With DFT-PBEsol, we obtain for a (110) slab of Au₂PtLa₈ (space group C2/m) (5.0 Å film) a density of states within about 0.2 eV of the Fermi level of 1.388 states/eV per atom.

With DFT-r2SCAN, we obtain for the 193Ir Mössbauer spectrum of Ir3Te2Se4 (space group C2/m) a mean isomer shift against Ir metal of -0.68 mm/s.

Calculations on Mg₂KCl₅ (space group Cmcm) with DFT-r2SCAN yield an electron mass (along a) of 0.40 m_e, an electron mass (along c) of 0.44 m_e and an electron mass (along b) of 0.49 m_e.

With DFT-r2SCAN, we obtain for Mn3Ni (space group P63/mmc) a resistivity times mean free path along worst axis of 21.7 ×10⁻¹⁶ Ω m² and a spin polarisation of current of 11 %.